Calculations on CdI2-type MgI2 in P-3m1, No. 164 with PBE+D3(BJ) yield a lowest optical phonon at the zone centre (negative if imaginary) of 66.33 cm⁻¹, a mean electronic relative permittivity of 4.397, a long-wavelength refractive index (mean over directions) of 2.097 and a birefringence (extraordinary less ordinary index) of -0.119.
With PET-OMAD-S (machine-learned potential), we obtain for LuBi2O4I in P4/mmm, No. 123 a lowest optical phonon at the zone centre (negative if imaginary) of 47.96 cm⁻¹.
Calculations on Hf2TiC3 in P-3m1, No. 164 with PBEsol yield a lowest optical phonon at the zone centre (negative if imaginary) of 125.6 cm⁻¹, a resistivity from phonons at 300 K (in the basal plane) of 15.24 μΩ cm, a resistivity from phonons at 300 K (along c) of 13.60 μΩ cm and an electrons' mean free path at 300 K of 20.36 nm.
Calculations on LaSi2 in I4/mmm with PBEsol yield a lowest optical phonon at the zone centre (negative if imaginary) of 184.0 cm⁻¹.
Calculations on β1-Cu3Al in Fm-3m, No. 225 (+2.4% equibiaxial strain in (001)) with PBEsol yield a lowest optical phonon at the zone centre (negative if imaginary) of 156.2 cm⁻¹.
Calculations on kotulskite (PdTe) in P63/mmc with rev-vdW-DF2 yield a lowest optical phonon at the zone centre (negative if imaginary) of 79.06 cm⁻¹.
With PBEsol, we obtain for InAl2As2Sb in I-4m2, No. 119 a lowest optical phonon at the zone centre (negative if imaginary) of 57.62 cm⁻¹, a mean lattice thermal conductivity at 300 K of 19.81 W/(m K), a lattice thermal conductivity across the c axis at 300 K of 22.55 W/(m K) and a mean lattice thermal conductivity at 300 K with a single isotope of each element of 19.96 W/(m K).
With PBEsol, we obtain for TiAlN2 in P-4m2, No. 115 a lowest optical phonon at the zone centre (negative if imaginary) of 251.0 cm⁻¹.
With PET-MAD-S 1.6+D3(BJ) (machine-learned potential), we obtain for ordered InP0.4As0.6 in Imm2, No. 44 a lowest optical phonon at the zone centre (negative if imaginary) of 44.88 cm⁻¹.
With PBE, we obtain for Pb2SnTiO6 in I4mm, No. 107 a lowest optical phonon at the zone centre (negative if imaginary) of 31.05 cm⁻¹.
Calculations on TiRhAl2 in P4/mmm, No. 123 with r2SCAN yield a lowest optical phonon at the zone centre (negative if imaginary) of 151.1 cm⁻¹.
With SevenNet-l3i5 (machine-learned potential), we obtain for TiWCo6 in P-6m2, No. 187 a lowest optical phonon at the zone centre (negative if imaginary) of 87.21 cm⁻¹.
Calculations on ZnTe (+0.8% equibiaxial strain in (001)) with Stillinger-Weber (force field) yield a lowest optical phonon at the zone centre (negative if imaginary) of 277.1 cm⁻¹.
Measurements on ZnSe (F-43m) find a thermal conductivity of 18 W/(m K) (300 K, CVD material) and a thermal conductivity of 0.19 W/(cm K) (298 K). Measurements on ZnSe (cubic, F-43m) find a thermal conductivity of 18 W/(m K) (single crystal). With PBEsol, we obtain for hexagonal ZnSe a lowest optical phonon at the zone centre (negative if imaginary) of 53.27 cm⁻¹, a mean lattice thermal conductivity at 300 K of 16.17 W/(m K), a lattice thermal conductivity across the c axis at 300 K of 15.84 W/(m K), a lattice thermal conductivity along the c axis at 300 K of 16.83 W/(m K) and a mean lattice thermal conductivity at 300 K with a single isotope of each element of 16.89 W/(m K).
Calculations on WMoO6 in Cmm2 with PBEsol yield a lowest optical phonon at the zone centre (negative if imaginary) of 73.13 cm⁻¹.
Calculations on rock-salt NaBr in Fm-3m, No. 225 (+3% equibiaxial strain in (111)) with PBEsol yield a lowest optical phonon at the zone centre (negative if imaginary) of 126.3 cm⁻¹.